We ran vdW-DF-C09 on Al2NP in R3m and found that its E_form is -0.80 eV atom⁻¹.
We ran revPBE on Al₂GaInO₆ in Cm, no. 8 (superlattice period 1 + 1) and found that its E_form is -2.13 eV atom⁻¹.
When Nb₃Se₃Sn in P6₃/m, no. 176 is calculated with DFT (r2SCAN), the E_form is -0.51 eV atom⁻¹.
When HO₂Rh in Pmn2₁, no. 31 is calculated with DFT (r2SCAN), the E_form is -1.03 eV atom⁻¹.
When ordered ZnTe₀.₇₅Se₀.₂₅ in P-43m, no. 215 is calculated with PET-OMAD-S (machine-learned potential), the E_form is -0.46 eV atom⁻¹.
When Pd2Sb in I4/mmm is calculated with DFT (r2SCAN), the E_form is -0.36 eV atom⁻¹.
We ran r2SCAN+rVV10 on GeSb3AsTe4 in P3m1 and found that its E_form is -0.06 eV atom⁻¹.
We ran DFT (r2SCAN) on RbLiLu2O4 in R3m and found that its E_form is -3.02 eV atom⁻¹.
We ran DFT-PBEsol on ordered Ti₀.₅Hf₀.₅C in P4/mmm, no. 123 and found that its E_form is -0.90 eV atom⁻¹.
When ordered Ge₀.₅Sn₀.₅O in P4mm, no. 99 is calculated with rev-vdW-DF2, the E_form is -1.33 eV atom⁻¹.
We ran DFT (r2SCAN) on LaNiZn in P-62m, no. 189 and found that its E_form is -0.35 eV atom⁻¹.
When HgPbTm in P-62m, no. 189 is calculated with DFT (r2SCAN), the E_form is -0.31 eV atom⁻¹.